Simulation summary

1. PrCeGeBr2 (P3m1): r2SCAN+rVV10 net magnetic moment excluding Pr 4f moments 0.00 μB per formula unit